First-principles data

According to HSE06, Cu₆TaVTe₈ (copper tantalum vanadium telluride) in P4̄m2 has a cell volume V (16 atoms) of 430.2 Å³.